With rev-vdW-DF2, we obtain for Sr2In2S5 (P-3m1) a net magnetic moment per formula unit of 0.00 μB.

With r2SCAN+rVV10, we obtain for MnV2Te6 (C2/m) a total spin moment per formula unit of 0.00 μB.